r2SCAN+rVV10 gives Zn$_{3}$Te$_{2}$O$_{6}$Cl$_{2}$ (C2/m) an electron affinity of the monolayer of 2.61 eV, a monolayer thickness between outermost atomic centers of 4.86 angstrom, an interlayer d-spacing of the bulk of 7.30 angstrom and a min. interlayer contact length of 3.47 angstrom.

r2SCAN+rVV10 predicts that TlBrF$_{2}$ (C2/m) has an electron affinity of the monolayer of 5.55 eV, a monolayer thickness between outermost atomic centers of 3.20 angstrom, an interlayer d-spacing of the bulk of 5.12 angstrom and a min. interlayer contact length of 3.06 angstrom.

r2SCAN+rVV10 predicts that CaBrCl (P21/m) has an electron affinity of the monolayer of 2.32 eV, a monolayer thickness between outermost atomic centers of 3.18 angstrom, an interlayer d-spacing of the bulk of 6.03 angstrom and a min. interlayer contact length of 3.83 angstrom.

r2SCAN+rVV10 gives InSiSe$_{3}$ (P$\bar{3}$1m) an electron affinity of the monolayer of 4.27 eV, a monolayer thickness between outermost atomic centers of 3.54 angstrom, a single-layer strain on separation from the parent crystal of 0.0 %, an interlayer d-spacing of the bulk of 6.79 angstrom and a min. interlayer contact length of 3.89 angstrom.